Calculated properties

## FeMn3Hf2 (space group R-3m, rhombohedral), ε_biax = +0.75% in the (10-10) plane
PBEsol+DMFT results
largest lasting moment of a d shell in the paramagnet: 0.846 μB
largest instantaneous moment of a d shell: 2.194 μB
mass enhancement of the quasiparticles: 1.862

## GeAsP (space group C2, monoclinic)
r²SCAN+rVV10 results
volume: 25.4 Å³ per atom

## Mo4VSi3 (space group I4/mcm, tetragonal)
r²SCAN results
volume: 13.9 Å³ per atom

## ScAgSe2 (space group P-3m1, trigonal), Mg substituting for Sc, at the defect's most favorable μ limit
r²SCAN with HSE06 band edges results
formation energy with Fermi level at valence band top (charge 0): 0.73 eV
formation energy with Fermi level at valence band top (charge -1): 0.74 eV

## Ga2Cu3Ti3 (space group Pmmm, orthorhombic)
r²SCAN results
field gradient Vzz (Ga): 5.00 ×10²¹ V/m²
field gradient's asymmetry (Ga): 0.12
quadrupole coupling size (Ga): 20.7 MHz
highest NQR line (Ga): 10.4 MHz

## InY3 (space group Immm, orthorhombic)
r²SCAN results
nearest neighbours (Y–In): 3.20 Å

## Al7Au (space group Fm-3m, cubic)
r²SCAN results
unscreened plasma energy of free electrons: 7.15 eV
lowest plasmon: 16.35 eV
plasmonic quality −ε1/ε2 at 633 nm: 1.1
sunlight absorbed by an opaque piece: 16 %
daylight through a 10 nm film: 9 %
mean interband ε2 from 800 to 2500 nm: 122

## Sc4Sb3S (space group Cmmm)
r²SCAN+rVV10 results
formation energy: -1.33 eV per atom

## CrOF (space group Cmcm)
r²SCAN+U+rVV10 results
formation energy: -2.61 eV per atom

## In5TlS8 (space group Cm, monoclinic)
r²SCAN results
field gradient Vzz (Tl): 3.82 ×10²¹ V/m²
field gradient's asymmetry (Tl): 0.44

## BiCaS2Br (space group C2/m, monoclinic), ε_biax = +2% in the (010) plane
GW (G0W0 from PBE) results
calculated band gap: 3.08 eV

## Fe17Ce2H3 (space group R-3m, rhombohedral)
r²SCAN results
resistivity times mean free path along worst axis: 27.4 ×10⁻¹⁶ Ω m²
spin polarisation of current: 82 %

## CrInFeF6 (space group C2, monoclinic)
r²SCAN+U results
distance to the next valence band of its spin: 0.84 eV
distance to the valence top of the other spin: 0.64 eV

## SbS2 (space group C2/m, monoclinic)
r²SCAN+rVV10 results
exfoliation energy: 30.3 meV/Å²
exfoliation energy: 136 meV/atom
layer ionisation energy: 5.02 eV

## CrFeCoO4 (space group P4_1, tetragonal)
r²SCAN+U shifted to the HSE06 gap results
onset of direct absorption at 1 per μm: 3.10 eV
calculated onset above band gap: 0.15 eV
onset of direct absorption at 10 per μm: 3.27 eV
direct absorption at 589 nm: 0.00 per μm
efficiency of an ideal solar cell 0.5 μm thick by direct absorption: 3.3 %

## NbPd (space group P4/mmm)
r²SCAN results
lattice constant a: 2.797 Å
lattice constant c: 4.113 Å
density: 10.29 g/cm³
mean distance to the nearest neighbour: 2.797 Å

## orthorhombic Ag3Sn(100)/tetragonal AgTcO4(101) interface
r²SCAN+rVV10 with HSE06 band edges results
remark: this method failed a lab check: a barrier's change between two metals on one substrate
electron barrier: 0.26 eV
hole barrier: 2.25 eV

## SnCdK2Cl6 (space group R3, rhombohedral)
r²SCAN+rVV10 shifted to the HSE06 gap results
refractive index at long wavelengths: 1.87
electronic permittivity: 3.48
refractive index at 589 nm: 1.94
birefringence at long wavelengths: 0.022
birefringence at 589 nm: 0.023
Abbe number: 15

## AgYCaGe (space group F-43m, cubic)
r²SCAN results
reflectance (450 nm): 57 %
reflectance (550 nm): 44 %
reflectance (633 nm): 43 %
reflectance (650 nm): 45 %

## bilayer NaI(H2O)2
r²SCAN+rVV10 results
work of separation: 0.349 J/m²
shear stiffness: 16.9 GPa/nm
gap between the layers' outermost nuclei: 2.008 Å

## Nb2S3 (space group P21/m)
r²SCAN results
states at the Fermi level: 0.43 per eV per atom

## MoCrNb (space group Imma, orthorhombic)
SevenNet-0 (machine-learned potential) results
formation energy: -0.10 eV per atom

## C8H6Br2CdN4 (space group Cmcm, orthorhombic)
r²SCAN + spin-orbit coupling results
valence spin splitting: 0.00 meV
valence spin splitting coefficient α: 0.00 eV Å
conduction spin splitting: 0.00 meV
conduction spin splitting coefficient α: 0.00 eV Å

## FrYC2O6 (space group C2/c, monoclinic)
r²SCAN results
field gradient Vzz (Fr): -10.9 ×10²¹ V/m²
field gradient's asymmetry (Fr): 0.11
field gradient Vzz (Y): -7.97 ×10²¹ V/m²
field gradient's asymmetry (Y): 0.39
field gradient Vzz (C): 2.80 ×10²¹ V/m²
field gradient's asymmetry (C): 0.19

## BaHo2CuO5 (space group Pnma)
PBE+D3 results
remark: 4f moments left out
spin moment of Cu: 0.54 μB

## HfPd3Zn2 (space group P-3m1)
r²SCAN results
interband ε2 (0.5 eV): 89
interband ε2 (0.75 eV): 49
interband ε2 (1 eV): 34
interband ε2 (1.25 eV): 20
interband ε2 (1.5 eV): 13
interband ε2 (2 eV): 10

## DyBa2SbO6 (space group Fm-3m, cubic), self-trapped hole polaron
r²SCAN results
trapping energy: 0.37 eV
level above valence band: 1.51 eV
distortion energy: 1.14 eV

## SnCs2GeCl2Br4 (space group Cm, monoclinic), 2/2 superlattice
r²SCAN results
remark: doubtful: the result may owe much to the strain of another method's geometry
hole mass (harmonic mean over directions): 0.116 m_e

## double perovskite OsScCa2O6, evaluated at temperature T = 300 K
r²SCAN results
lattice thermal conductivity: 6.7 W/(m K)
isotopically pure lattice thermal conductivity: 6.7 W/(m K)
lattice thermal conductivity in 100 nm grains: 4.5 W/(m K)
lattice thermal diffusivity: 2.4 mm²/s
isochoric heat capacity: 2.72 MJ/(m³ K)
heat capacity weighted anharmonic linewidth percent of frequency: 1.9

## AlGaSb2 (space group R3m, rhombohedral)
r²SCAN+rVV10 results
energy above hull: 3 meV/atom
cohesive energy: 3.31 eV/atom
density: 4.90 g/cm³
formation energy with spin-orbit coupling: -0.218 eV/atom

## K6NiPtH2S4O12Cl4 (space group Cm), start: r²SCAN
G0W0 from r²SCAN results
least direct gap by G0W0 from r2SCAN: 4.06 eV
excess of the least direct gap over the band gap by G0W0 from r2SCAN: 0.01 eV

## L12 TaCo3 (space group Pm-3m)
r²SCAN results
density: 12.54 g/cm³
states at Fermi level: 0.67 per eV per atom
lab value: density = 12.25 g/cm³ (α, Cu3Au type, X-ray density, metastable phase, X-ray diffraction)